First-principles data

Calculations on PtGa in Pnma with DFT (r2SCAN) yield an interband ε2 (0.5 eV) of 25, an interband ε2 (0.75 eV) of 14, an interband ε2 (1 eV) of 14, an interband ε2 (1.25 eV) of 11, an interband ε2 (1.5 eV) of 11 and an interband ε2 (2 eV) of 15.
Calculations on CuNiCoSnS4 in Cm with r²SCAN+rVV10 yield a largest atomic moment of 0.76 μB, a magnetisation of 0.00 T, a size of the spin polarisation at Fermi level of 0.00 % and a lead of parallel spins over the best other order of -17 meV per magnetic atom.
Calculations on Y3PdPt2Sn3 in P-62m with DFT (r2SCAN) yield a shear modulus of 55.4 GPa, a Young's modulus of 143 GPa, a Poisson ratio of 0.29, a density of 9.54 g/cm³, a hydrostatic bulk modulus of 112 GPa and a universal anisotropy index of 0.21.
With r²SCAN+rVV10, we obtain for BaSrMgS3 in Pnma a hole mass (along c) of 0.80 m_e, a hole mass (along a) of 1.7 m_e and a hole mass (along b) of 6.2 m_e.
Calculations on monolayer PtSe2 on Al(100) with r²SCAN+rVV10 yield a unrelaxed work of separation of 0.576 J/m², a spacing of 2.55 Å, a work function of the contact of 4.41 eV and a change of vacuum level on adding the sheet of 0.517 eV.
Calculations on LaZrRh2 in P4/mmm with DFT (r2SCAN) yield a nearest neighbours (Zr–Rh) of 2.78 Å and a nearest neighbours (La–Rh) of 3.19 Å.
With DFT (r2SCAN), we obtain for YCoAl5 in P4/mmm a unscreened plasma energy of free electrons of 4.48 eV, a least unscreened plasma energy over polarisations of 2.91 eV, a lowest plasmon of 15.79 eV, a sunlight absorbed by an opaque piece of 46 %, a daylight through a 10 nm film of 23 % and a width of hyperbolic range of 0.00 eV.
Calculations on ScAl5C4O in R3m with HSE06 with spin-orbit coupling where it matters, at 300 K yield a density-of-states mass of the electrons in HSE06 of 1.04 mₑ.